Calculations on tetragonal Ca4Cl3FAt4 (space group No. 121) with SCAN+rVV10 yield a volume of the unit cell of 714.4 Å³ and a number of formula units Z of 2.
Calculations on NaLaHfSnO6 (space group R3) with PBEsol yield a volume of the conventional unit cell (hexagonal axes, Z = 3) of 390.2 Å³.
Calculations on ScS (space group Immm) with MACE-MPA-0 (machine-learned potential) yield a volume of the conventional unit cell (4 atoms) of 70.46 Å³.
Calculations on TlCl4 (space group C2/m) with r²SCAN+rVV10 yield a unit-cell volume (20 atoms) of 644.8 Å³ and a volume per atom of 32.24 Å³.
Calculations on TaTi2W3 (space group P4/mmm) with r²SCAN yield a volume of the conventional unit cell (Z = 1) of 97.20 Å³.
With PBEsol, we obtain for tetragonal Ru8Co (space group No. 139) a volume of the unit cell (Z = 2) of 241.7 Å³ and a volume per atom of 13.43 Å³.
Calculations on tetragonal LaOs2Zn2C (space group No. 123) with r²SCAN yield a volume of the unit cell (Z = 1) of 95.54 Å³.
With r²SCAN, we obtain for HfTi7Si7Ge (space group Pm) a unit cell volume (16 atoms) of 243.2 Å³ and a volume per atom of 15.20 Å³.
Calculations on monoclinic Pb3Hg2Se3Te2 (space group No. 8) with HSE06 (remark: doubtful: it relaxed to a cell whose proportions differ from the given one's by over 8%) yield a unit cell volume (20 atoms) of 622.3 Å³.
Calculations on rhombohedral InGaAsSb (space group No. 160) with PET-MAD-S 1.6 (machine-learned potential) yield a volume of the unit cell (hexagonal axes, 12 atoms) of 343.6 Å³.
With PET-MAD-S 1.6+D3(BJ) (machine-learned potential), we obtain for trigonal KYS2 (space group No. 164) a unit cell volume (Z = 1) of 103.2 Å³.
With r²SCAN, we obtain for orthorhombic Ba2YCu (space group No. 63) a volume of the unit cell (Z = 4) of 682.2 Å³ and a volume per atom of 42.64 Å³.